{"compound": "AgIrMg2", "space_group": "P4/mmm", "method": "r2SCAN meta-GGA", "density of states at the Fermi level with spin-orbit coupling [per eV per atom]": 0.30}
{"compound": "AmCuFrS3", "space_group": "Cmcm", "method": "r2SCAN+rVV10", "density of states at the Fermi level with spin-orbit coupling [per eV per atom]": 0.45}
{"compound": "Pt2La5Si2", "space_group": "Cmce", "method": "r2SCAN meta-GGA", "density of states at the Fermi level with spin-orbit coupling [per eV per atom]": 0.87, "atomisation energy per atom including spin-orbit effects [eV/atom]": 5.23}
{"compound": "Al5Au7Y", "space_group": "Imm2", "method": "r2SCAN meta-GGA", "density of states at the Fermi level with spin-orbit coupling [per eV per atom]": 0.25}
{"compound": "AgTe2S", "space_group": "Cm", "method": "r2SCAN+rVV10", "density of states at the Fermi level with spin-orbit coupling [per eV per atom]": 0.35}
{"compound": "FeNiCuTe3", "space_group": "P2_1/m", "method": "r2SCAN+rVV10", "density of states at the Fermi level with spin-orbit coupling [per eV per atom]": 0.49}
{"compound": "Mg5Ag4Au", "space_group": "P4/mmm", "method": "r2SCAN meta-GGA", "density of states at the Fermi level with spin-orbit coupling [per eV per atom]": 0.27}
{"compound": "SnGaInAg", "space_group": "Pmm2", "method": "r2SCAN meta-GGA", "density of states at the Fermi level with spin-orbit coupling [per eV per atom]": 0.34}
{"compound": "UCu4Ag", "space_group": "F-43m", "method": "r2SCAN meta-GGA", "density of states at the Fermi level with spin-orbit coupling [per eV per atom]": 0.74}
{"compound": "V2Hf2GeSi", "space_group": "P4mm", "method": "r2SCAN meta-GGA", "density of states at the Fermi level with spin-orbit coupling [per eV per atom]": 0.38}
{"compound": "Zn3Au5Y2", "space_group": "Cmc2_1", "method": "r2SCAN meta-GGA", "density of states at the Fermi level with spin-orbit coupling [per eV per atom]": 0.41}
{"compound": "Mo2WNb2", "space_group": "Cmcm", "method": "r2SCAN meta-GGA", "density of states at the Fermi level with spin-orbit coupling [per eV per atom]": 0.52}